DFT results

crystal	space group	method	remark	result
Ni₆InSb	Pmm2	r2SCAN	-	unit cell volume 100.2 Å³; number of atoms in the cell 8; volume per atom 12.53 Å³
K₃Ca₂PdO₆	C2/m	r2SCAN	-	unit cell volume 352.3 Å³; number of atoms in the cell 24; volume per atom 14.68 Å³
GaB5N5P	P3m1	r2SCAN+D3(BJ)	-	unit cell volume 111.2 Å³; number of atoms in the cell 12
Na₂W₂Mo₂O₁₃	Fmm2	r2SCAN	-	unit cell volume (Z = 4) 961.4 Å³
BeCd₃Te₄	Amm2	HSE06	-	unit cell volume 508.3 Å³; number of atoms in the cell 16
MnCo₂Ni	P4/mmm	r2SCAN	doubtful: it relaxed to a cell whose proportions differ from the given one's by over 8%	unit cell volume (Z = 1) 46.01 Å³
MgZnSn₂As₄	I-4	HSEsol	-	unit cell volume 413.8 Å³; number of atoms in the cell 16
CoCuO₃	R-3	PBEsol	-	unit cell volume (hexagonal axes) 267.8 Å³; number of atoms in the cell 30